Calculated properties

Compound; Symmetry; Theory; Result
cubic zinc telluride; -; r2SCAN meta-GGA; "unit-cell volume (Z = 4) 228.7 Å³; volume per atom 28.59 Å³"
Heusler HfCu2Al; Fm-3m; optB88-vdW; "unit cell volume (Z = 4) 241.0 Å³; volume per atom 15.06 Å³"